Formula  Space group  System  Method  Remark  Result
alpha-Mg2V2O7  P21/c  Co on Mg's site, site 4e at 0.15 0.12 0.46, in the growth that favours it most  r2SCAN with HSE06 band edges  -  formation energy at the VBM for charge state +2 -2.83 eV; formation energy at the VBM for charge state +1 -2.15 eV; formation energy at the VBM for charge state 0 -0.02 eV; formation energy at the VBM for charge state -1 3.99 eV
CuAuSe4  P2_1/m  P_Se, site 2e at 0.57 0.25 0.63, in the growth that favours it most  r2SCAN with HSE06 band edges  -  formation energy at the VBM for charge state +1 1.09 eV; formation energy at the VBM for charge state 0 1.19 eV; formation energy at the VBM for charge state -1 1.33 eV
MgZnTe2  P-4m2  Co on Mg's site, in the growth that favours it most  r2SCAN+rVV10 with HSE06 band edges  further charges may be stable  formation energy at the VBM for charge state +2 1.07 eV; formation energy at the VBM for charge state +1 0.46 eV; formation energy at the VBM for charge state 0 0.43 eV; formation energy at the VBM for charge state -1 2.27 eV; formation energy at the VBM for charge state -2 5.68 eV
LaBi3Te6  P2_1/m  Bi_La, in the growth that favours it most  r2SCAN+rVV10 with HSE06 band edges  further charges may be stable  formation energy at the VBM for charge state +2 0.70 eV; formation energy at the VBM for charge state 0 0.24 eV
Ba2P2Se6  P21/c  O on Se's site, site 4e at 0.15 0.2 0.96, in the growth that favours it most  r2SCAN+rVV10 with HSE06 band edges  further charges may be stable  formation energy at the VBM for charge state +1 0.42 eV; formation energy at the VBM for charge state 0 0.58 eV
Ca2SnO4  Pbam  Ca_Sn, in the growth that favours it most  r2SCAN with HSE06 band edges  -  formation energy at the VBM for charge state +1 2.89 eV; formation energy at the VBM for charge state -1 4.23 eV; formation energy at the VBM for charge state -2 6.34 eV
GaVO4  Cmcm  Va_V, in the growth that favours it most  r2SCAN with HSE06 band edges  further charges may be stable  formation energy at the VBM for charge state -3 16.17 eV
β-GaS  -  Cl_S, in the growth that favours it most  r2SCAN+rVV10 with HSE06 band edges  -  formation energy at the VBM for charge state +1 -0.08 eV; formation energy at the VBM for charge state 0 1.54 eV; formation energy at the VBM for charge state -1 3.31 eV
LiMg2RuH7  P6_3/mmc  Ru_i, in equilibrium with the phases into which the crystal would decompose  r2SCAN with HSE06 band edges  -  formation energy at the VBM for charge state -3 14.79 eV; formation energy at the VBM for charge state -4 18.88 eV
Zn2GeSiP4  I-4  Al_Zn, site 2a at 0 0 0, in the growth that favours it most  r2SCAN with HSE06 band edges  -  formation energy at the VBM for charge state +1 -0.77 eV; formation energy at the VBM for charge state 0 1.07 eV
TiGe2O6  C2/c  O vacancy, site 8f at 0.14 0.23 0.24, in the growth that favours it most  r2SCAN with HSE06 band edges  -  formation energy at the VBM for charge state +2 -5.20 eV; formation energy at the VBM for charge state +1 -1.29 eV; formation energy at the VBM for charge state 0 1.12 eV; formation energy at the VBM for charge state -1 5.36 eV
ScAlCO  P63mc  Sc vacancy, in the growth that favours it most  r2SCAN with HSE06 band edges  further charges may be stable  formation energy at the VBM for charge state +3 4.32 eV; formation energy at the VBM for charge state +2 5.24 eV; formation energy at the VBM for charge state +1 5.97 eV; formation energy at the VBM for charge state -3 8.01 eV
Bi2Al4O9  Pbam  Si_Al, site 4h at 0.15 0.66 0.5, in the growth that favours it most  r2SCAN with HSE06 band edges  further charges may be stable  formation energy at the VBM for charge state +1 -2.27 eV; formation energy at the VBM for charge state 0 1.21 eV; formation energy at the VBM for charge state -1 5.63 eV
DyPSe3S  P-1  Zr_Dy, in the growth that favours it most  r2SCAN+rVV10 with HSE06 band edges  -  formation energy at the VBM for charge state +1 -0.48 eV
Tm6UO12  R-3  Mg_Tm, in the growth that favours it most  r2SCAN with HSE06 band edges  -  formation energy at the VBM for charge state +1 1.01 eV; formation energy at the VBM for charge state 0 1.94 eV; formation energy at the VBM for charge state -1 3.17 eV
spinel ZnRh2O4  -  V_O, in the growth that favours it most  r2SCAN with HSE06 band edges  -  formation energy at the VBM for charge state 0 1.65 eV; formation energy at the VBM for charge state -1 3.96 eV; formation energy at the VBM for charge state -2 6.61 eV
BaThBr6  Pmma, no. 51  Th on the Ba site, at the allowed chemical potentials that minimize its formation energy  r2SCAN+rVV10 with HSE06 band edges  further charges may be stable  formation energy at the VBM for charge state +2 -6.43 eV
BiSb3Te6  R-3m  V_Te, site 18h at 0.16 0.84 0.12, in the growth that favours it most  r2SCAN+rVV10 with HSE06 band edges  further charges may be stable  formation energy at the VBM for charge state +2 1.17 eV; formation energy at the VBM for charge state +1 1.46 eV; formation energy at the VBM for charge state 0 1.51 eV; formation energy at the VBM for charge state -2 1.77 eV
ZnAlAsS  R3m  O_As, in the growth that favours it most  r2SCAN with HSE06 band edges  further charges may be stable  formation energy at the VBM for charge state +1 0.91 eV; formation energy at the VBM for charge state -1 4.16 eV
Ba3MgTa2O9  P-3m1  N on O's site, site 3e at 0.5 0 0, in the growth that favours it most  r2SCAN with HSE06 band edges  -  formation energy at the VBM for charge state +1 0.49 eV; formation energy at the VBM for charge state 0 1.87 eV; formation energy at the VBM for charge state -1 3.74 eV
InSbSe  Cm  Br_Se, site 2a at 0.89 0 0.22, in the growth that favours it most  r2SCAN+rVV10 with HSE06 band edges  -  formation energy at the VBM for charge state +1 -0.13 eV; formation energy at the VBM for charge state -1 2.45 eV; formation energy at the VBM for charge state -2 4.24 eV; formation energy at the VBM for charge state -3 6.25 eV
CsCdAsSe3  P2_1/c  Sn_As, in the growth that favours it most  r2SCAN+rVV10 with HSE06 band edges  -  formation energy at the VBM for charge state +1 0.30 eV; formation energy at the VBM for charge state 0 0.81 eV; formation energy at the VBM for charge state -1 2.06 eV
Sm2Ti2O5S2  I4/mmm  S on O's site, site 2a at 0 0 0, in the growth that favours it most  r2SCAN with HSE06 band edges  -  formation energy at the VBM for charge state +2 1.35 eV; formation energy at the VBM for charge state +1 1.27 eV; formation energy at the VBM for charge state 0 1.34 eV
Sr5SeS4  C2/m  interstitial H, in the growth that favours it most  r2SCAN+rVV10 with HSE06 band edges  -  formation energy at the VBM for charge state +1 0.07 eV; formation energy at the VBM for charge state -1 4.04 eV
CdBe2Se3  Fdd2  Be vacancy, site 8a at 0 0 0.5, in the growth that favours it most  r2SCAN with HSE06 band edges  further charges may be stable  formation energy at the VBM for charge state -1 2.16 eV; formation energy at the VBM for charge state -2 3.31 eV
α-BaZn2As2  Pnma  Fe_Zn, site 4c at 0.1 0.25 0.05, in the growth that favours it most  r2SCAN with HSE06 band edges  further charges may be stable  formation energy at the VBM for charge state +1 0.40 eV; formation energy at the VBM for charge state 0 0.53 eV; formation energy at the VBM for charge state -1 1.11 eV; formation energy at the VBM for charge state -2 2.59 eV
Sr2GeO4  Fddd  C_O, in the growth that favours it most  r2SCAN with HSE06 band edges  further charges may be stable  formation energy at the VBM for charge state +4 -3.86 eV; formation energy at the VBM for charge state +3 -2.60 eV; formation energy at the VBM for charge state +1 1.63 eV; formation energy at the VBM for charge state 0 4.62 eV; formation energy at the VBM for charge state -1 8.32 eV
Ag6Mo10O33  P-1  N on O's site, site 2i at 0.19 0.18 0.52, in equilibrium with the phases into which the crystal would decompose  r2SCAN with HSE06 band edges  -  formation energy at the VBM for charge state +1 4.54 eV; formation energy at the VBM for charge state -1 5.28 eV
Na14Mg2Te9  P-3  V_Mg, in the growth that favours it most  r2SCAN+rVV10 with HSE06 band edges  further charges may be stable  formation energy at the VBM for charge state +3 1.35 eV; formation energy at the VBM for charge state +2 1.04 eV; formation energy at the VBM for charge state +1 1.82 eV; formation energy at the VBM for charge state 0 2.34 eV; formation energy at the VBM for charge state -1 2.92 eV; formation energy at the VBM for charge state -2 4.79 eV
arsenopyrite-type RhP2  P21/c  N on P's site, site 4e at 0.17 0.12 0.81, in the growth that favours it most  r2SCAN with HSE06 band edges  -  formation energy at the VBM for charge state 0 2.69 eV; formation energy at the VBM for charge state -1 3.59 eV; formation energy at the VBM for charge state -2 4.57 eV
ZrCuSiAs-type LaZnAsO  -  Li_Zn, in the growth that favours it most  r2SCAN with HSE06 band edges  -  formation energy at the VBM for charge state 0 -0.01 eV; formation energy at the VBM for charge state -1 0.00 eV
α-NdB3O6  -  H_i, in the growth that favours it most  r2SCAN with HSE06 band edges  -  formation energy at the VBM for charge state +1 -1.70 eV; formation energy at the VBM for charge state -1 5.46 eV